Q: What does r2SCAN meta-GGA give for Sr2Ag6Zn3 (R-3c, no. 167)?
A: The average Bader charge of Sr is 1.41 e, the average Bader charge of Ag is -0.51 e and the average Bader charge of Zn is 0.08 e.

Task: estimate the r2SCAN meta-GGA result for C14 Laves phase DyMg2.
Answer: average Bader charge of Dy 0.87 e

Q: What does r2SCAN meta-GGA give for Pa8HfS17 (C2/m, no. 12)?
A: The average Bader charge of Pa is 2.21 e, the average Bader charge of Hf is 2.17 e and the average Bader charge of S is -1.17 e.

Task: estimate the r2SCAN meta-GGA result for Pt3Cu2Ag (P-3m1, no. 164).
Answer: average Bader charge of Pt -0.31 e, average Bader charge of Cu 0.36 e and average Bader charge of Ag 0.20 e

Q: What does r²SCAN+U give for KPuMo2O8 (P-3m1)?
A: The average Bader charge of K is 0.89 e, the average Bader charge of Pu is 2.29 e, the average Bader charge of Mo is 2.76 e and the average Bader charge of O is -1.09 e.

Q: What does r2SCAN meta-GGA give for Zr4NbAl3 (C2/m, no. 12)?
A: The average Bader charge of Zr is 0.86 e, the average Bader charge of Nb is -0.05 e and the average Bader charge of Al is -1.14 e.

Task: estimate the r2SCAN meta-GGA result for Cu3CoS4 (P-43m, no. 215).
Answer: average Bader charge of Cu 0.61 e, average Bader charge of Co 0.81 e and average Bader charge of S -0.66 e

Task: estimate the r²SCAN+rVV10 result for C6H6Cl2N4O2 (P-1, no. 2).
Answer: average Bader charge of C 1.15 e, average Bader charge of H 0.15 e, average Bader charge of O -1.19 e, average Bader charge of N -1.27 e and average Bader charge of Cl -0.18 e